Computed values

Compound  Space group  Functional  Mean free path of electrons at 300 K in r2SCAN [nm]
tetragonal DyZrSn  #129  phonons alone in r2SCAN, at 300 K  4.7
monoclinic Zr₅N₂  #12  phonons alone in r2SCAN, at 300 K  1.5
hexagonal NbSi₂  -  phonons alone in r2SCAN, at 300 K  8.0